TiHfBa2O6 (space group P4mm), titanium on the hafnium site by r2SCAN with HSE06 band edges => lattice relaxation energy for hole capture by the -1 charge state 0.50 eV, mean phonon energy ħω for hole capture at q = -1 69 meV, lower-bound Huang-Rhys factor for capture of a hole by the defect with charge -1 7.3, luminescence band width at room temperature for capture of a hole by the defect with charge -1 0.47 eV